Simulation summary

PtLaSb (F-43m, #216) by r2SCAN meta-GGA => maximum thickness-shear mode (TSM) coupling k² 1.4 %, maximum e31,f 0.37 C m⁻², (e31,f²/ε)_max 0.7 GPa
Ni4Zr3Sb2As2 (I-42m, #121) by r2SCAN shifted to the HSE06 gap => long-wavelength index of refraction 4.09, electronic contribution to the dielectric constant 16.8, refractive index at 589 nm 4.74, optical birefringence (λ → ∞) 0.121, 589 nm birefringence 0.163, photon energy at which the direct absorption coefficient reaches 1 μm⁻¹ 1.36 eV